Simulation summary

r2SCAN gives tetragonal W2AlGe3 [P4mm, no. 99] a Fermi-level DOS including spin-orbit effects of 0.34 per eV per atom.